r²SCAN gives SrTaCu2As3 (R3m, No. 160) a calculated band gap of 0.00 eV.

r²SCAN gives CaB12C2 (Imma) an energy above hull of 4 meV/atom, a cohesive energy of 6.39 eV/atom and a density of 2.86 g/cm³.